DFT results

formula  space group  functional  result
LaSn2Bi3  Pmc21, no. 26  r²SCAN+rVV10  energy above the convex hull 85 meV/atom; E_coh 3.49 eV per atom; density of states at the Fermi level 0.23 per eV per atom; bare Sommerfeld coefficient 3.18 mJ/(mol K²); ρ_calc 8.55 g/cm3; ΔH_f (incl. SOC) -0.358 eV per atom
SrCaRuO4  I4mm, no. 107  r²SCAN  energy above the convex hull 61 meV/atom; E_coh 5.41 eV per atom; density of states at the Fermi level 0.24 per eV per atom; bare Sommerfeld coefficient 3.92 mJ/(mol K²); ρ_calc 5.28 g/cm3
Ta2Te3Se  P-6m2, no. 187  r²SCAN+rVV10  energy above the convex hull 38 meV/atom; E_coh 5.00 eV per atom; density of states at the Fermi level 0.43 per eV per atom; bare Sommerfeld coefficient 6.12 mJ/(mol K²); ρ_calc 8.69 g/cm3; ΔH_f (incl. SOC) -0.516 eV per atom
La4PtIn  F-43m, no. 216  r²SCAN  energy above the convex hull 13 meV/atom; E_coh 4.67 eV per atom; density of states at the Fermi level 0.96 per eV per atom; bare Sommerfeld coefficient 13.56 mJ/(mol K²); ρ_calc 7.64 g/cm3; ΔH_f (incl. SOC) -0.693 eV per atom
Y4InSnO  Cmcm, no. 63  r²SCAN  energy above the convex hull 76 meV/atom; E_coh 4.96 eV per atom; density of states at the Fermi level 0.61 per eV per atom; bare Sommerfeld coefficient 10.01 mJ/(mol K²); ρ_calc 5.71 g/cm3; ΔH_f (incl. SOC) -1.389 eV per atom
Hf5CuSn3  P63/mcm  r²SCAN  energy above the convex hull 0.0 meV/atom; E_coh 5.47 eV per atom; density of states at the Fermi level 0.76 per eV per atom; bare Sommerfeld coefficient 16.02 mJ/(mol K²); ρ_calc 11.89 g/cm3; ΔH_f (incl. SOC) -0.423 eV per atom
Ti3Pd4P4  Pm, no. 6  r²SCAN  energy above the convex hull 25 meV/atom; E_coh 4.91 eV per atom; density of states at the Fermi level 0.19 per eV per atom; bare Sommerfeld coefficient 4.8 mJ/(mol K²); ρ_calc 6.84 g/cm3
K2Mg3AcF12  R-3m  r²SCAN  energy above the convex hull 100 meV/atom; E_coh 4.71 eV per atom; density of states at the Fermi level 0.60 per eV per atom; bare Sommerfeld coefficient 25.4 mJ/(mol K²); ρ_calc 3.88 g/cm3; ΔH_f (incl. SOC) -3.545 eV per atom